{"formula": "YPd2Zn", "sg": "R-3m, #166", "xc": "LAK", "remark": "doubtful: it includes the strain energy of another functional's geometry", "structural energy difference relative to the Pmma form [meV/atom]": -73.67}